DFT results

## La₂GaCu₃O₆ (No. 12)
MACE-MPA-0+D3(BJ) (machine-learned potential) results
unit cell volume: 369.5 Å³
number of atoms in the cell: 24
volume per atom: 15.39 Å³

## hafnium silicate (No. 216)
GGA-PBE results
unit cell volume: 560.4 Å³
number of atoms in the cell: 24

## Cu2Hf2O5 (P-1)
r²SCAN results
unit cell volume: 261.4 Å³
number of formula units Z: 2
volume per atom: 14.52 Å³

## YPt₂Ga₃ (No. 191)
AM05 results
unit cell volume: 102.6 Å³
number of formula units Z: 1

## Sc2ZrPd (P4/mmm)
r²SCAN results
unit cell volume: 83.44 Å³
number of formula units Z: 1

## TiIrBi (No. 216)
r2SCAN+D4 results
unit cell volume (Z = 4): 244.1 Å³

## GaAsO4 (C2221)
LDA results
unit cell volume: 326.1 Å³
number of atoms in the cell: 24

## TiNbO₂ (No. 166)
r²SCAN results
unit cell volume (hexagonal axes): 424.8 Å³
number of atoms in the cell: 36
volume per atom: 11.80 Å³

## Sc₂Rh₆B (No. 225)
GGA-PBEsol results
unit cell volume: 496.5 Å³
number of atoms in the cell: 36
volume per atom: 13.79 Å³

## SO₃I₂Cl (No. 12)
HSE06+D3 results
unit cell volume (Z = 4): 628.0 Å³
volume per atom: 22.43 Å³

## CdMgZn₃S₂Te₃ (No. 8)
PET-OMAD-S+D3(BJ) (machine-learned potential) results
unit cell volume: 504.3 Å³
number of formula units Z: 2
volume per atom: 25.22 Å³

## CsScI₄ (No. 65)
r²SCAN results
unit cell volume (Z = 2): 609.6 Å³
volume per atom: 50.80 Å³

## LiPdAl₂ (No. 225)
SCAN results
unit cell volume: 219.2 Å³
number of formula units Z: 4
volume per atom: 13.70 Å³

## Au2Ag2Ga (P4/mbm)
r²SCAN results
unit cell volume: 186.0 Å³
number of atoms in the cell: 10

## LaScBi₂O₆ (No. 146)
LDA results
unit cell volume (hexagonal axes): 449.4 Å³
number of formula units Z: 3

## Hf₃Ti₂N₅ (No. 139)
GGA-PBEsol results
unit cell volume: 213.4 Å³
number of atoms in the cell: 20

## Ti₂GaSi (No. 4)
r²SCAN results
unit cell volume: 618.8 Å³
number of atoms in the cell: 40
volume per atom: 15.47 Å³

## NaAgP₄Bi₂Se₁₂ (No. 1)
PET-OMat-S (machine-learned potential) results
unit cell volume (Z = 1): 564.0 Å³

## Hf₂WSiO₈ (No. 119)
GGA-PBEsol results
unit cell volume: 281.0 Å³
number of atoms in the cell: 24
volume per atom: 11.71 Å³

## Cs₂KEuF₆ (No. 2)
r²SCAN results
unit cell volume (10 atoms): 215.4 Å³

## Nb₄Sb₂O (No. 187)
WC results
unit cell volume (7 atoms): 129.7 Å³

## ZrTiCu4In2 (P4/mmm)
AM05 results
unit cell volume: 122.6 Å³
number of formula units Z: 1

## Fr2TlAuCl6 (Fm-3m)
r2SCAN+rVV10 results
unit cell volume (Z = 4): 1182 Å³

## InGa3Se2S2 (P3m1)
MACE-MPA-0+D3(BJ) (machine-learned potential) results
unit cell volume (8 atoms): 199.2 Å³
volume per atom: 24.90 Å³